orthorhombic Zn2Y (Imma) by r2SCAN => bulk modulus B 72 GPa
Tl3PbIn3I8 (R-3m) by r²SCAN+rVV10 => average net Bader charge per Tl atom 0.58 e, average net Bader charge per Pb atom 1.03 e, average net Bader charge per In atom 0.64 e, average net Bader charge per I atom -0.58 e
rhombohedral TaCu3S3Te (R3m) by SCAN => electron effective mass 1.14 m₀
AlF3 (Cmcm), Ti on Al's site, site 8d at 0.25 0.25 0 by r²SCAN with HSE06 band edges => zero-phonon line (ZPL) for hole capture at q = 0 5.22 eV, relaxation energy for hole capture in charge state 0 1.66 eV, mean phonon energy ħω for hole capture at q = 0 82 meV, lower-bound estimate of the Huang–Rhys parameter S for hole trapping in charge state 0 20.3, luminescence band maximum for radiative capture of a hole by the defect with charge 0 3.56 eV
trigonal Zr3S5Te (P31m) by vdW-DF3-opt1 => atomic volume 23.9 Å3/atom
Sn2As3P (Imm2) by r2SCAN => theoretical direct band gap 1.33 eV
tetragonal AlInCu2Se4 (I-4), V_Cu, site 2c at 0 0.5 0.25 by HSE06 => acceptor ionization energy (-/0) 0.08 eV, (-/0) level's depth below the conduction band minimum 1.39 eV
orthorhombic Ca2SiS4 (calcium thiosilicate) (Pnma), Si_i by DD-RSH-CAM => acceptor ionization energy (-/0) 3.58 eV, (-/0) level's depth below the conduction band minimum 1.71 eV, (2-/-) level relative to the valence band maximum 4.30 eV, (2-/-) level's depth below the conduction band minimum 0.98 eV
CuMnCr4Se8 (F-43m), (111) surface, ending in Mn over 4 Se by r2SCAN => E_vac − E_F 6.06 eV
trigonal Ba3SeS2 (P-3m1) by r²SCAN+rVV10 and r²SCAN => band center of the strongest IR absorption 154 1/cm, highest infrared intensity among the vibrational modes 961 km/mol, total integrated IR intensity 1878 km/mol, ω_LO,max 247 1/cm
tetragonal AuTi2 (I4/mmm) by r2SCAN => nearest-neighbour Ti–Ti distance 2.82 Å, shortest Ti–Au bond length 2.84 Å
(100) Ruddlesden-Popper barium orthostannate surface, 4.2 Å film by HSE12 => surface electron affinity χ 1.35 eV
rhombohedral Zn2Mg7Ba3 (R-3m) by r2SCAN => plasma frequency ω_p 2.99 eV, √⟨v_F²⟩ 3.88 ×10⁵ m/s, figure of merit ρ_0λ 23.1 ×10⁻¹⁶ Ω m², lowest Drude plasma frequency 2.87 eV, plasma frequency along the direction where it is highest 3.05 eV, resistivity × MFP along the best axis 21.7 ×10⁻¹⁶ Ω m²
tetragonal Al4Pt3PdY2 (P-4m2) by r2SCAN (remark: metallic, and in good metals electrons carry most of the heat) => Pugh's ratio B/G 6.27, compressional wave velocity 4.22 km/s, S-wave velocity V_S 1.53 km/s, mean sound speed 1.74 km/s, θ_D 197 K, κ_L,min 0.58 W m-1 K-1
Ti3MoMn4 (P4/mmm) by r2SCAN => average net Bader charge per Ti atom 1.16 e, average net Bader charge per Mo atom 0.08 e, average net Bader charge per Mn atom -0.89 e
angelellite (Fe4O11As2), at 300 K by r²SCAN+U => κ_L 6.6 W m-1 K-1, κ_L (isotopically pure) 6.6 W m-1 K-1, lattice thermal conductivity at a crystallite size of 100 nm 4.3 W m-1 K-1, phonon thermal diffusivity 2.4 mm²/s, constant-volume volumetric heat capacity ρc_v 2.71 MJ/(m³ K), anharmonic linewidth/frequency (heat-capacity-weighted, %) 2.1